DFT results

Task: estimate the r²SCAN result for Ba2AgAuAsP in Cm.
Answer: unit-cell volume (Z = 4) 643.9 Å³

Task: estimate the GGA-PBEsol result for Cd5HgSe3Te3 in Cm.
Answer: unit-cell volume (Z = 2) 744.9 Å³

Q: What does SevenNet-l3i5 (machine-learned potential) give for ZrVTi2Si4 in Pmm2 (remark: doubtful: it relaxed to a cell whose proportions differ from the given one's by over 8%)?
A: The volume of the conventional unit cell (Z = 1) is 124.3 Å³.

Q: What does rev-vdW-DF2 give for In3GaSb4Se4Te8 in Pm?
A: The unit cell volume is 591.5 Å³, the number of formula units Z is 1 and the volume per atom is 29.58 Å³.

Task: estimate the r2SCAN+rVV10 result for Sc2Bi2TeSe in P4mm, No. 99.
Answer: unit cell volume 155.1 Å³, number of atoms in the cell 6 and volume per atom 25.85 Å³

Task: estimate the r2SCAN+rVV10 result for MoOI2Cl2 in P1, No. 1.
Answer: unit cell volume 160.0 Å³ and number of atoms in the cell 6

Q: What does MACE-MPA-0 (machine-learned potential) give for CoTc3 in Pm-3m, No. 221?
A: The unit cell volume (4 atoms) is 53.99 Å³ and the volume per atom is 13.50 Å³.

Q: What does GGA-PBEsol give for W2NiP3 in C2/m, No. 12?
A: The volume of the conventional unit cell (Z = 4) is 329.7 Å³ and the volume per atom is 13.74 Å³.

Q: What does PET-OMat-S (machine-learned potential) give for Si2GeC in P-4m2, No. 115?
A: The cell volume (4 atoms) is 61.38 Å³.

Q: What does r²SCAN give for Pd5BiSe in P4/mmm?
A: The unit cell volume (7 atoms) is 122.2 Å³ and the volume per atom is 17.46 Å³.

Q: What does r2SCAN+U+rVV10 give for MnGe3O7 in R-3, No. 148?
A: The unit cell volume (hexagonal axes) is 721.4 Å³, the number of atoms in the cell is 66 and the volume per atom is 10.93 Å³.

Task: estimate the SOGGA result for TiNb in Imma, No. 74.
Answer: volume of the unit cell 134.8 Å³ and number of atoms in the cell 8